| Crystal | Symmetry | Functional | ΔEf [eV atom⁻¹] |
|---|---|---|---|
| TaNb6 | I4/mmm | MACE-MPA-0 (machine-learned potential) | 0.0 |